DFT results

[PBEsol+DMFT] (100) CaCoNiGe2 surface (I-4m2), film 7.9 angstroms in thickness: electronic specific heat coefficient Cel/T = 19.195 mJ/(mol K²)
[r²SCAN+rVV10] a-In0.75Hf0.25Ox (remark: a learned potential made the glass): phonon entropy at 300 K = 2.68 k_B per atom, zero point energy EZP = 61.2 meV per atom
[r²SCAN+rVV10] ZnMnTe2 (R3m): constant-volume heat capacity (Cv, 50 K) = 42.8 J/(mol K), constant-volume heat capacity (Cv, 100 K) = 73.6 J/(mol K), constant-volume heat capacity (Cv, 200 K) = 91.6 J/(mol K), constant-volume heat capacity (Cv, 298 K) = 96.0 J/(mol K), constant-volume heat capacity (Cv, 600 K) = 98.8 J/(mol K), constant-volume heat capacity (Cv, 1000 K) = 99.6 J/(mol K)
[r2SCAN] Ba2Pt2Ge (C2/c): energy above the ground-state hull = 136 meV per atom, cohesive energy per atom = 4.70 eV atom⁻¹, total DOS at the Fermi energy = 0.44 per eV per atom, bare electronic specific heat coefficient γ = 5.25 mJ/(mol K²), crystal density = 9.51 g cm⁻³, SOC-corrected formation energy = -0.804 eV atom⁻¹
[PBEsol+DMFT] CoPdAu2Sn4 (C2/m): electronic specific heat coefficient Cel/T = 12.192 mJ/(mol K²)
[r2SCAN] ordered LaGe0.75Si0.25 (Pmm2): energy above the ground-state hull = 23 meV per atom, cohesive energy per atom = 4.90 eV atom⁻¹, total DOS at the Fermi energy = 0.52 per eV per atom, bare electronic specific heat coefficient γ = 2.46 mJ/(mol K²), crystal density = 6.22 g cm⁻³
[r2SCAN] Ca4Mg3Ir2 (C2/m): energy above the ground-state hull = 45 meV per atom, cohesive energy per atom = 3.38 eV atom⁻¹, total DOS at the Fermi energy = 0.53 per eV per atom, bare electronic specific heat coefficient γ = 11.34 mJ/(mol K²), crystal density = 4.34 g cm⁻³, SOC-corrected formation energy = -0.279 eV atom⁻¹
[r²SCAN+rVV10] a-Si0.56La0.3Mg0.08K0.06Ox (remark: a learned potential made the glass): phonon entropy at 300 K = 2.24 k_B per atom, zero point energy EZP = 84.4 meV per atom
[PET-MAD, harmonic, on a structure that the potential relaxed and DFT didn't] Hf2PNS (P3m1): first phononic band gap edge ratio from a machine-learned interatomic potential (upper/lower, 1 when there is no gap) = 1, vibrational zero-point energy calculated with a machine learning force field = 50.5 meV per atom, vibrational entropy at 298 K from a machine-learning potential = 130.5 J/(mol K)
[PBEsol+DMFT] VPt3Zn2 (P4/mmm): electronic specific heat coefficient Cel/T = 9.600 mJ/(mol K²)
[r2SCAN] ZnAlON (Pca21): constant-volume heat capacity (Cv, 50 K) = 10.8 J/(mol K), constant-volume heat capacity (Cv, 100 K) = 27.2 J/(mol K), constant-volume heat capacity (Cv, 200 K) = 52.8 J/(mol K), constant-volume heat capacity (Cv, 298 K) = 69.6 J/(mol K), constant-volume heat capacity (Cv, 600 K) = 89.6 J/(mol K), constant-volume heat capacity (Cv, 1000 K) = 96.0 J/(mol K)
[r²SCAN+rVV10] Rb2NaRhCl6 (P-3m1): vibrational contribution to the entropy at 50 K = 61 J/(mol K), vibrational contribution to the entropy at 100 K = 148 J/(mol K), vibrational contribution to the entropy at 200 K = 283 J/(mol K), vibrational contribution to the entropy at 298 K = 374 J/(mol K), vibrational contribution to the entropy at 600 K = 542 J/(mol K), vibrational contribution to the entropy at 1000 K = 668 J/(mol K)
[r2SCAN] SrGa2Sn4 (Cmmm): energy above the ground-state hull = 161 meV per atom, cohesive energy per atom = 3.07 eV atom⁻¹, total DOS at the Fermi energy = 0.39 per eV per atom, bare electronic specific heat coefficient γ = 6.44 mJ/(mol K²), crystal density = 6.06 g cm⁻³, SOC-corrected formation energy = -0.138 eV atom⁻¹
[r2SCAN] Fe4IrGa (P4/mmm): energy above the ground-state hull = 79 meV per atom, cohesive energy per atom = 4.88 eV atom⁻¹, total DOS at the Fermi energy = 0.46 per eV per atom, bare electronic specific heat coefficient γ = 6.48 mJ/(mol K²), crystal density = 10.67 g cm⁻³, SOC-corrected formation energy = -0.113 eV atom⁻¹
[r2SCAN] Ca2Mg3Pt2In (Cm): energy above the ground-state hull = 28 meV per atom, cohesive energy per atom = 3.61 eV atom⁻¹, total DOS at the Fermi energy = 0.51 per eV per atom, bare electronic specific heat coefficient γ = 9.68 mJ/(mol K²), crystal density = 6.05 g cm⁻³, SOC-corrected formation energy = -0.710 eV atom⁻¹
[r2SCAN] Ti5Fe4Pd (P4/mmm): energy above the ground-state hull = 9 meV per atom, cohesive energy per atom = 4.90 eV atom⁻¹, total DOS at the Fermi energy = 0.66 per eV per atom, bare electronic specific heat coefficient γ = 15.5 mJ/(mol K²), crystal density = 6.83 g cm⁻³